With a learned potential, harmonic, on a structure that the potential relaxed and DFT didn't, we obtain for KBi4 in F-43m, no. 216 (element: K) a ratio of the lowest phonon gap's upper edge to its lower (1 if there is no gap) by a learned potential of 1, a zero-point energy by a learned potential of 10.8 meV per atom, a vibrational entropy at 298 K by a learned potential of 298.0 J/(mol K), a mean frequency of K's vibrations by a learned potential of 88 cm⁻¹ and a root-mean-square displacement of K along one axis at 298 K by a learned potential of 0.189 Å.

Calculations on double perovskite Ba2CoMoO6 (element: Mo) with PET-OMat, harmonic (on a structure that the potential relaxed and DFT didn't) yield a ratio of the lowest phonon gap's upper edge to its lower (1 if there is no gap) by a learned potential of 1.1, a zero-point energy by a learned potential of 53.3 meV per atom, a vibrational entropy at 298 K by a learned potential of 242 J/(mol K), a harmonic heat capacity at 298 K by a learned potential of 207 J/(mol K), a mean frequency of Mo's vibrations by a learned potential of 261 cm⁻¹ and a root-mean-square displacement of Mo along one axis at 298 K by a learned potential of 0.060 Å.

With a learned potential, harmonic, on a structure that the potential relaxed and DFT didn't, we obtain for KPtTl in Pnma, no. 62 a ratio of the lowest phonon gap's upper edge to its lower (1 if there is no gap) by a learned potential of 1, a zero-point energy by a learned potential of 17.9 meV per atom and a vibrational entropy at 298 K by a learned potential of 140.7 J/(mol K).

With a learned potential, harmonic, on a structure that the potential relaxed and DFT didn't, we obtain for ZrTa4H5 in P2/m (element: H) a ratio of the lowest phonon gap's upper edge to its lower (1 if there is no gap) by a learned potential of 1.06, a zero-point energy by a learned potential of 139.8 meV per atom, a vibrational entropy at 298 K by a learned potential of 181 J/(mol K), a mean frequency of H's vibrations by a learned potential of 1354 cm⁻¹ and a root-mean-square displacement of H along one axis at 298 K by a learned potential of 0.124 Å.

With PET-MAD, harmonic (on a structure that the potential relaxed and DFT didn't), we obtain for GeNF in Iba2, no. 45 (element: N) a ratio of the lowest phonon gap's upper edge to its lower (1 if there is no gap) by a learned potential of 1.6, a zero-point energy by a learned potential of 75.5 meV per atom, a vibrational entropy at 298 K by a learned potential of 61.5 J/(mol K), a harmonic heat capacity at 298 K by a learned potential of 53.4 J/(mol K) and a mean frequency of N's vibrations by a learned potential of 625 cm⁻¹.

With PET-MAD, harmonic (on a structure that the potential relaxed and DFT didn't), we obtain for YSb3F12 in Cm, no. 8 a ratio of the lowest phonon gap's upper edge to its lower (1 if there is no gap) by a learned potential of 1.02, a zero-point energy by a learned potential of 45.4 meV per atom, a vibrational entropy at 298 K by a learned potential of 450 J/(mol K) and a harmonic heat capacity at 298 K by a learned potential of 347 J/(mol K).

Calculations on NaBe4P3 in Cmcm, no. 63 (element: Na) with a learned potential, harmonic, on a structure that the potential relaxed and DFT didn't yield a ratio of the lowest phonon gap's upper edge to its lower (1 if there is no gap) by a learned potential of 1.06, a zero-point energy by a learned potential of 65.5 meV per atom, a vibrational entropy at 298 K by a learned potential of 143.2 J/(mol K), a mean frequency of Na's vibrations by a learned potential of 166 cm⁻¹ and a root-mean-square displacement of Na along one axis at 298 K by a learned potential of 0.128 Å.

With a learned potential, harmonic, on a structure that the potential relaxed and DFT didn't, we obtain for SrNi3O6 in Cmcm (element: Ni) a ratio of the lowest phonon gap's upper edge to its lower (1 if there is no gap) by a learned potential of 1.02, a zero-point energy by a learned potential of 74.6 meV per atom, a vibrational entropy at 298 K by a learned potential of 160 J/(mol K), a mean frequency of Ni's vibrations by a learned potential of 327 cm⁻¹ and a root-mean-square displacement of Ni along one axis at 298 K by a learned potential of 0.060 Å.